r²SCAN predicts that orthorhombic CaSi₂Sr₂ (Immm, #71) has a states at the Fermi level of 0.13 per eV per atom.